[r2SCAN+rVV10] P-4m2 Si3Ge(112) [diamond structure (110)] on Fm-3m Mg2Si(110): work of separation = 1.89 J/m², shortest distance across = 2.39 Å, interface dipole = 1.06 eV
[r2SCAN] Mg-Rh-Ir compound Mg5Rh4Ir (P4/mmm, tetragonal): states at the Fermi level per eV per atom of its element (Rh 4d) = 0.65, states at the Fermi level per eV per atom of its element (Ir 5d) = 0.97